Calculated properties

Q: What does r²SCAN+rVV10 give for HgAu2SiTeSe3 [No. 8]?
A: The total spin moment per formula unit is 0.00 μB.

Task: estimate the DFT (r2SCAN) result for RbLaTe4 [P4/nbm].
Answer: total spin moment per formula unit 0.00 μB

Q: What does r²SCAN+rVV10 give for In3AsS2 [Pmn21]?
A: The total spin moment per formula unit is 0.00 μB.

Q: What does r²SCAN+U give for RaY2NiO5 [No. 71]?
A: The total spin moment per formula unit is 0.00 μB.

Q: What does DFT (r2SCAN) give for Hf2Zr3N4 [No. 164]?
A: The total spin moment per formula unit is 0.00 μB.

Q: What does DFT (r2SCAN) give for MnCo2NiAl4 [No. 166]?
A: The total spin moment per formula unit is 5.39 μB.

Q: What does r²SCAN+U give for Mg4TiO5 [No. 12]?
A: The total spin moment per formula unit is 0.00 μB.

Task: estimate the DFT-PBEsol result for MnCoPtNi6 [Cm] (remark: another spin order may be lower).
Answer: total spin moment per formula unit 8.78 μB

Task: estimate the SOGGA result for Mn2Rh4AlSi [No. 123].
Answer: total spin moment per formula unit 8.95 μB

Q: What does r²SCAN+rVV10 give for Y2C2HCl [No. 12]?
A: The total spin moment per formula unit is 0.00 μB.

Task: estimate the r²SCAN+rVV10 result for Na4TiS4 [No. 114].
Answer: total spin moment per formula unit 0.00 μB

Q: What does r²SCAN+rVV10 give for PrAcI6 [No. 174] (remark: 4f moments left out)?
A: The total spin moment per formula unit is 0.00 μB.

Task: estimate the DFT (r2SCAN) result for Y4AlSb [No. 216].
Answer: total spin moment per formula unit 0.65 μB

Task: estimate the DFT (r2SCAN) result for Li2BiSe3 [No. 2].
Answer: total spin moment per formula unit 0.00 μB

Task: estimate the RPBE result for K2AgNiF6 [Fm-3m].
Answer: total spin moment per formula unit 1.02 μB

Q: What does DFT-PBE give for Li3EuAg2 [No. 191]?
A: The total spin moment per formula unit is 7.30 μB.

Q: What does r²SCAN+rVV10 give for LiMg4Sb3 [No. 166]?
A: The total spin moment per formula unit is 0.00 μB.

Q: What does r²SCAN+rVV10 give for Zn6(BF4)2As3F [No. 157]?
A: The total spin moment per formula unit is 0.00 μB.

Task: estimate the DFT (r2SCAN) result for potassium dithioferrate (KFeS2) [No. 5].
Answer: total spin moment per formula unit 0.00 μB

Q: What does DFT (r2SCAN) give for Nb5Sb4 [I4/m]?
A: The total spin moment per formula unit is 0.00 μB.

Task: estimate the DFT (r2SCAN) result for MgAl5 [P63/mmc].
Answer: total spin moment per formula unit 0.00 μB

Q: What does DFT (r2SCAN) give for Li2SrSb2 [I4/mmm]?
A: The total spin moment per formula unit is 0.00 μB.

Q: What does DFT (r2SCAN) give for FeRh4Si2 [No. 166]?
A: The total spin moment per formula unit is 4.21 μB.

Q: What does DFT-PBEsol give for FeTi2Si2 [P4/mbm] (remark: other calculations of this phase find no net moment)?
A: The total spin moment per formula unit is 0.81 μB.

Task: estimate the mBEEF result for SrRuFeO6 [No. 163] (remark: another spin order may be lower).
Answer: total spin moment per formula unit 6.00 μB

Q: What does r²SCANh give for SrZn15TeS15 [No. 31]?
A: The total spin moment per formula unit is 0.00 μB.

Q: What does DFT (r2SCAN) give for La2Ge2VN5 [P-1]?
A: The total spin moment per formula unit is 0.00 μB.

Task: estimate the DFT (r2SCAN) result for Sr2UN3Br [No. 187].
Answer: total spin moment per formula unit 0.00 μB

Task: estimate the DFT (r2SCAN) result for Ru4SeS7 [No. 146].
Answer: total spin moment per formula unit 0.00 μB

Task: estimate the DFT (r2SCAN) result for lead bromide (PbBr2) [No. 189].
Answer: total spin moment per formula unit 0.00 μB

Q: What does MS1 give for VPt2Se3Te3 [No. 8] (remark: another spin order may be lower)?
A: The total spin moment per formula unit is 1.83 μB.

Q: What does PBE0 give for magnesium metaborate (MgB2O4) [No. 5]?
A: The total spin moment per formula unit is 0.00 μB.